r2SCAN gives tetragonal Mg2SeS [No. 122] (evaluated at temperature T = 600 K) a frequency below which heat is carried in 100 nm grains (50%) of 65 cm-1 and a frequency below which heat is carried in 100 nm grains (90%) of 153 cm-1.

r2SCAN predicts that monoclinic BaP4O11 [No. 14] has a highest phonon frequency of 1381 cm-1, a highest longitudinal phonon frequency at gamma of 1380 cm-1, a mean phonon frequency of 521 cm-1, a Debye temperature of the mean phonon frequency of 1000 K, a widest phonon gap of 133 cm-1 and a zero point energy of 97.0 meV/atom.

r²SCAN+rVV10 gives brannerite-type magnesium metavanadate [No. 12] an electron density of states mass of 10 m_e, an effective density of conduction states at 300 K of 8e+20 per cm³, a distance to the next conduction band of 0.00 eV, a hole mass of 5.5 m_e, a hole density of states mass of 8.0 m_e and an effective density of valence states at 300 K of 5.7e+20 per cm³.

HSE06, intrinsic part, bands filled at 300 K predicts that tetragonal HgCdSn2Sb4 [No. 82] has a spin Hall conductivity in HSE06 of 11 ħ/e S/cm and a spin Hall conductivity in HSE06 with the spin along its own flow of 17 ħ/e S/cm.

HSE06 gives Nb at the Hf position paired with Sc at the Hf position in monoclinic hafnium oxide a binding energy (positive if they attract) (Nb_Hf(+1) + Sc_Hf(0) → Nb_Hf–Sc_Hf(+1)) of 0.10 eV, a binding energy (positive if they attract) (Nb_Hf(+1) + Sc_Hf(-1) → Nb_Hf–Sc_Hf(0)) of 0.30 eV, a binding energy (positive if they attract) (Nb_Hf(0) + Sc_Hf(-1) → Nb_Hf–Sc_Hf(-1)) of 0.05 eV and a binding energy (positive if they attract) (Nb_Hf(-1) + Sc_Hf(-1) → Nb_Hf–Sc_Hf(-2)) of -0.17 eV.

r2SCAN gives tetragonal CrFe2AlC [No. 123] a states at the Fermi level of 0.49 per eV per atom.

HSE06 gives Cr at the Ti position in beta-barium orthotitanate (remark: further charges may be stable) a zero phonon line (electron capture at charge +1) of 3.35 eV, a relaxation energy (electron capture at charge +1) of 1.12 eV, a mean phonon energy (electron capture at charge +1) of 91 meV, a lower bound on the Huang Rhys factor (electron capture at charge +1) of 12.4, a classical barrier to nonradiative capture (electron capture at charge +1) of 1.10 eV and an emission peak if radiative (electron capture at charge +1) of 2.23 eV.

r²SCAN with HSE06 band edges predicts that an Al vacancy in orthorhombic yttrium orthoaluminate (growth conditions giving the lowest defect formation energy) has a formation energy with Fermi level at valence band top (charge +1) of 4.94 eV, a formation energy with Fermi level at valence band top (charge -1) of 7.89 eV, a formation energy with Fermi level at valence band top (charge -2) of 8.66 eV and a formation energy with Fermi level at valence band top (charge -3) of 10.50 eV.

evGW0 gives Mg3In2Se6 [R3] a calculated band gap of 2.77 eV.

r2SCAN gives orthorhombic La2CuGa [No. 59] a permittivity at 633 nm (ε1) of -7.9 and a permittivity at 633 nm (ε2) of 24.

r2SCAN gives orthorhombic NaPt3O6 [No. 65] a calculated band gap of 0.00 eV.

r²SCAN+rVV10, from the Fermi surface predicts that monoclinic Sr2PbSbO6 [No. 14] has a mean plasma frequency of 2.25 eV.